Computed values

Within G₀W₀@r2SCAN, Zr3GeO8 [I-42m, No. 121] is found to have a G0W0 Fermi surface complexity factor for holes of 1.6, a hole mass m_h at the G_0W_0 level (min. over directions) of 2.57 m0, a G₀W₀ quasiparticle hole mass in the direction of largest mass of 2.73 m0, an assured G₀W₀ valence-band complexity factor of 1.6 and an assured hole DOS mass m_dh from single-shot GW of 3.62 m0.